Calculated properties

compound	space group	theory	avg. distance from Co to its 6 NNs [angstrom]
BaCoIrCu	Cm, #8	r²SCAN	2.470